Simulation summary

We ran r²SCAN on FeCuLiO₂ in Pnma and found that its total magnetic moment is 0.00 μB per formula unit.
When WCa₂PN₅ in P2 is calculated with GGA-PBEsol, the total magnetic moment per formula unit is 0.00 μB.
We ran RPBE on HfNbV2O8 in P2 (remark: another spin order may be lower) and found that its total spin moment is 3.0 μB/formula unit.
We ran r²SCAN on Pd₄BaSe₆ in C2/m and found that its total magnetic moment per formula unit is 0.00 μB.
When Na6O2Te in Pbam is calculated with HSE, the magnetic moment per formula unit is 0.00 μB.
We ran GGA-PBE on TaRuSn₂O₆ in Fm3̄m (remark: another spin order may be lower) and found that its magnetic moment is 0.95 μB/formula unit.
We ran r²SCAN on InRu₅Ta₄ in P4/mmm and found that its total moment μ_tot is 1.57 μB per formula unit.
We ran PBEsol+SOC on Au₂HoSi₂ in I4/mmm (remark: other calculations of this phase find no net moment) and found that its total magnetic moment is 3.4 μB per formula unit.
We ran GGA-PBE on Rh₃Y₅ in P6₃/mcm and found that its magnetic moment is 0.00 μB per formula unit.
We ran r²SCAN on Rh₂FeB in Pnma and found that its net magnetic moment is 4.3 μB/formula unit.
We ran r²SCAN on BeYRbF₆ in P2₁/m and found that its total magnetic moment is 0.00 μB/formula unit.
When NiCoAg₁₀ in I4/mmm is calculated with r²SCAN (remark: another spin order may be lower), the net magnetic moment per f.u. is 2.14 μB.
We ran r²SCAN+rVV10 on wolframite-type VInO₄ in P2/c and found that its total spin moment per formula unit is 0.00 μB.
When RuFeCo₂S₅ in C2/m is calculated with r²SCAN+rVV10, the total moment μ_tot is 0.00 μB per formula unit.
When mu-Co₇Nb₆ is calculated with PBEsol+SOC (remark: other calculations of this phase find no net moment), the magnetic moment is 1.78 μB/formula unit.
We ran HLE17 on TiW₂S₂Se₂Te₂ in P3m1 (remark: another spin order may be lower) and found that its magnetic moment per formula unit is 1.48 μB.